compound & symmetry & functional & remark & result \\
\hline
C2H2N2S2 & Pbca, orthorhombic & r2SCAN+D3(BJ)-ATM & - & unit cell volume (Z = 8) 908.5 Å³ \\
lutetium oxide (Lu2O3) & P6/mmm, hexagonal & revPBE & - & unit-cell volume 92.56 Å³; number of formula units Z 1 \\
Li2MgCd & Fm-3m & GGA-PBE & - & unit cell volume 299.9 Å³; number of formula units Z 4; volume per atom 18.74 Å³ \\
Si2O(SO4)3 & P6322 & r²SCAN & - & conventional cell volume (Z = 2) 607.3 Å³ \\
Nb2TaAu2 & Fmmm, orthorhombic & GGA-PBEsol & - & conventional cell volume 345.1 Å³; number of formula units Z 4; volume per atom 17.26 Å³ \\
K2MnCl6 & Fm-3m & r2SCAN+U+rVV10 & - & volume of the conventional unit cell 878.4 Å³; number of formula units Z 4 \\
iridium oxide (IrO2) & P42/mnm, tetragonal & r²SCAN & - & unit cell volume 63.66 Å³; number of formula units Z 2; volume per atom 10.61 Å³ \\
HfZrCoSi2 & I-4m2, tetragonal & MACE-MPA-0 (machine-learned potential) & - & volume of the unit cell 162.9 Å³; number of atoms in the cell 10 \\
Mn7Ru & Im-3m, cubic & LDA & doubtful & unit cell volume (Z = 2) 170.5 Å³; volume per atom 10.65 Å³ \\
titanium(IV) carbonate (Ti(CO3)2) & P21/c, monoclinic & r2SCAN+rVV10 & - & unit cell volume (Z = 4) 381.6 Å³ \\
CoRh3Sb4S4 & R3, rhombohedral & HSE & - & unit-cell volume (hexagonal axes, 36 atoms) 638.5 Å³; volume per atom 17.73 Å³ \\
TiV3C4 & Pmm2, orthorhombic & AM05 & - & unit-cell volume (8 atoms) 92.65 Å³ \\
Co3IrCr3C7 & Cmcm, orthorhombic & GGA-PBE & - & cell volume V (Z = 4) 539.3 Å³ \\
BaTeSe3 & Pnma, orthorhombic & r2SCAN+rVV10 & - & cell volume V 598.6 Å³; number of formula units Z 4 \\
stannite Ag2CdGeSe4 & - & r²SCAN & - & cell volume (Z = 2) 423.2 Å³ \\
rocksalt hafnium nitride & Fm-3m, cubic & GGA-PBEsol & - & cell volume (8 atoms) 90.53 Å³ \\
LaRu2Si2 & I4/mmm & SevenNet-l3i5 (machine-learned potential) & - & cell volume (10 atoms) 179.4 Å³; volume per atom 17.94 Å³ \\
Ti3Nb2Cr3N8 & Pm & GGA-PBEsol & - & unit cell volume (16 atoms) 148.5 Å³; volume per atom 9.280 Å³ \\
FeNiB2 & Pmn21, orthorhombic & GGA-PBEsol & - & unit cell volume (Z = 2) 61.51 Å³; volume per atom 7.689 Å³ \\
HoAu & Pm-3m & r²SCAN & - & unit cell volume 44.92 Å³; number of formula units Z 1; volume per atom 22.46 Å³ \\
CoNbO4 & I41md, tetragonal & r²SCAN & - & unit cell volume (24 atoms) 245.0 Å³ \\
KFePuS3 & P21/m & r2SCAN+rVV10 & - & cell volume (Z = 2) 305.0 Å³ \\
AuIn & P63/mmc & r2SCAN+D3(BJ)-ATM & - & unit cell volume 88.30 Å³; number of formula units Z 2; volume per atom 22.07 Å³ \\
CaHo4N4 & P2/m, monoclinic & r²SCAN & - & unit cell volume (Z = 4) 589.7 Å³ \\
AgZnAsS3 & Cc, monoclinic & r²SCAN & - & unit cell volume (24 atoms) 503.5 Å³; volume per atom 20.98 Å³ \\
PrPdSb & P63/mmc & GGA-PBEsol & - & unit cell volume (6 atoms) 143.6 Å³ \\
PbZn2SeTe2 & Cm, monoclinic & GGA-PBEsol & - & unit-cell volume 717.0 Å³; number of atoms in the cell 24 \\
NaK2P & Fm-3m & r2SCAN+D3(BJ) & - & volume of the conventional unit cell 451.7 Å³; number of atoms in the cell 16 \\
Cs4AuBr3 & Cmmm, orthorhombic & r2SCAN+rVV10 & - & cell volume 747.8 Å³; number of atoms in the cell 16 \\
Zn2HgSe2Te & Cm & GGA-PBEsol & - & cell volume 313.4 Å³; number of formula units Z 2 \\
AuCs & Pm-3m, cubic & GGA-PBE & - & volume of the conventional unit cell 84.10 Å³; number of formula units Z 1 \\
Be4SeO3 & P-43m, cubic & LDA & - & conventional cell volume 71.52 Å³; number of formula units Z 1 \\